At the Boltzmann equation in PET-MAD (on a structure that the potential relaxed and DFT didn't) level, LaZnAsO (space group P4/nmm, tetragonal) (temperature: 300) shows a direction-averaged lattice thermal conductivity at 300 K from the phonon BTE with a machine-learning interatomic potential of 6.20 W m⁻¹ K⁻¹, a κ_L along the highest-κ_L direction (BTE, MLIP, 300 K) of 8.10 W m⁻¹ K⁻¹, a MLIP-BTE phonon thermal conductivity at 300 K, minimised over all directions of 2.40 W m⁻¹ K⁻¹, a κ_L,max/κ_L,min at 300 K (MLIP, BTE) of 3.32, an average lattice thermal conductivity without isotope scattering at 300 K from the Boltzmann transport equation with a machine-learned interatomic potential of 6.20 W m⁻¹ K⁻¹ and a mean relative phonon linewidth at 300 K (BTE, machine-learning potential) of 2.1 %. At the Boltzmann equation in PET-MAD, on a structure that the potential relaxed and DFT didn't level, Li2Pd2O3 (space group Imm2, orthorhombic) (temperature: 300) shows a direction-averaged lattice thermal conductivity at 300 K from the phonon BTE with a machine-learning interatomic potential of 12.26 W m⁻¹ K⁻¹, a κ_L along the highest-κ_L direction (BTE, MLIP, 300 K) of 25.62 W m⁻¹ K⁻¹, a MLIP-BTE phonon thermal conductivity at 300 K, minimised over all directions of 4.77 W m⁻¹ K⁻¹, a κ_L,max/κ_L,min at 300 K (MLIP, BTE) of 5.37, an average lattice thermal conductivity without isotope scattering at 300 K from the Boltzmann transport equation with a machine-learned interatomic potential of 12.61 W m⁻¹ K⁻¹ and a mean relative phonon linewidth at 300 K (BTE, machine-learning potential) of 2.2 %.